First-principles data

B1 BaO, at 1.5 GPa by PET-OMAD-S (machine-learned potential) => K0 78 GPa [experiment: BaO (halite, Fm-3m) at ambient pressure: bulk modulus = 66.2 GPa (298 K, isothermal, K' fixed at 5.7)]
ScInGaN3 [P3m1], +2.25% biaxial strain in the (0001) plane by GGA-PBEsol => K0 174 GPa